Computed values

Q: What does OFR2 give for Y3C (R-3m)?
A: The conventional cell volume (hexagonal axes) is 300.7 Å³ and the number of atoms in the cell is 12.

Q: What does SevenNet-l3i5 (machine-learned potential) give for indium phosphate (Cmmm, no. 65)?
A: The conventional cell volume is 123.3 Å³, the number of atoms in the cell is 12 and the volume per atom is 10.28 Å³.

Task: estimate the DFT (r2SCAN) result for face-centered cubic lithium.
Answer: conventional cell volume 83.92 Å³ and number of atoms in the cell 4

Task: estimate the DFT (LDA) result for Au2Pb (Fd-3m).
Answer: conventional cell volume (24 atoms) 493.5 Å³

Q: What does DFT (r2SCAN) give for zinc-blende GaAs (F-43m)?
A: The conventional cell volume (Z = 4) is 181.8 Å³.

Q: What does PET-OMAD-S+D3(BJ) (machine-learned potential) give for As1 In2 P1 (R3m, no. 160)?
A: The conventional cell volume (hexagonal axes) is 624.0 Å³, the number of formula units Z is 6 and the volume per atom is 26.00 Å³.

Q: What does BEEF-vdW give for Pt4Cu (I4/mmm)?
A: The conventional cell volume (Z = 2) is 152.2 Å³.

Q: What does DFT-PBEsol give for Zr2CoAs2 (P63/mmc)?
A: The conventional cell volume (Z = 2) is 169.2 Å³ and the volume per atom is 16.92 Å³.

Q: What does DFT (r2SCAN) give for PdTiF6 (Fm-3m)?
A: The conventional cell volume (32 atoms) is 520.6 Å³ and the volume per atom is 16.27 Å³.

Q: What does MACE-MPA-0 (machine-learned potential) give for Ga3 Mg1 Pt1 (I4mm, no. 107)?
A: The conventional cell volume is 181.9 Å³ and the number of formula units Z is 2.

Task: estimate the PET-OMAD-S (machine-learned potential) result for Ta2 Ti1 W3 (P4/mmm, no. 123).
Answer: conventional cell volume 97.24 Å³ and number of atoms in the cell 6

Task: estimate the DFT (r2SCAN) result for Al2 Mn1 Nb6 (P-62m, no. 189).
Answer: conventional cell volume (9 atoms) 153.0 Å³

Q: What does DFT-PBEsol give for Au2 Ba1 Te2 (I4/mmm, no. 139)?
A: The conventional cell volume is 271.9 Å³ and the number of atoms in the cell is 10.

Task: estimate the r2SCAN+D3(BJ)-ATM result for Se3 Ta1 Te1 W1 (P3m1, no. 156).
Answer: conventional cell volume 136.8 Å³ and number of atoms in the cell 6

Task: estimate the DFT-PBEsol result for Y2Ga3 (Cmcm).
Answer: conventional cell volume 429.2 Å³ and number of atoms in the cell 20

Q: What does DFT (r2SCAN) give for H2 Mg1 O4 Ru1 (P63/m, no. 176)?
A: The conventional cell volume (48 atoms) is 524.2 Å³.